Calculated properties

We ran r2SCAN on Mn₄Ir₃Al(116) surface (I4̄m2) and found that its work function is 4.58 eV.

When Pd₂Pt(011̄2) surface (P3̄m1) is calculated with r²SCAN+rVV10, the work function is 5.17 eV.

We ran r2SCAN on the (110) surface of V6CoGa (Pm-3) (ending in half a plane of V over 2 V and CoGa) and found that its work function is 4.12 eV.

We ran r2SCAN on HfZrBi(110) surface (I4mm) (10.6 Å film) and found that its work function is 3.78 eV.